Simulation summary

compound	symmetry	system	method	result
Ca2AmSbO6	Pc	-	r²SCAN shifted to the HSE06 gap	long-wavelength limit of the optical refractive index n∞ 1.88; ion-clamped dielectric constant 3.52; optical constant n at 589 nm 1.91; Δn (long-wavelength limit) 0.017; birefringence at 589 nm 0.022; Vd 30
C2/m ZnV2O6(10-1) on P63mc CdSe(10-10)	-	-	r²SCAN+rVV10	work of separation 0.338 J m-2; d_min (film–substrate) 2.37 angstrom; potential step due to the interface dipole -0.227 eV
LaOH	R-3m	neutral La vacancy, 24-atom cell, from the pure elements	r²SCAN+D3(BJ)	formation energy 12.0 eV
C14H26N2O8	C2	-	r²SCAN+rVV10	second-order elastic constant C11 58.9 GPa; second-order elastic constant C12 12.9 GPa; second-order elastic constant C13 17.2 GPa; second-order elastic constant C22 26.8 GPa; second-order elastic constant C23 13.1 GPa; second-order elastic constant C33 37.4 GPa
Ca3NiIn3Sn2	P-62m	-	r2SCAN meta-GGA	Sn 5s electron count per atom (filled states) 1.5; centre of gravity of the occupied Sn 5s states with respect to the Fermi energy -7.22 eV; Sn 5p electron count per atom (filled states) 3.5; centre of gravity of the occupied Sn 5p states with respect to the Fermi energy -1.93 eV
CuGa2O(SeO3)3	Pmna	-	r2SCAN meta-GGA	distance to the convex hull 11 meV per atom; E_coh 4.04 eV per atom; D_calc 4.71 g/cm^3
layered perovskite Sr2TiO4	-	-	G0W0@r²SCAN	calculated minimum direct gap minus fundamental gap from G0W0, excluding exciton binding 0.29 eV
β1-Cu3Al	Fm-3m	-	DFT-LDA	electronic DOS in a window of about ±0.4 eV centered on the Fermi energy 0.271 states/eV per atom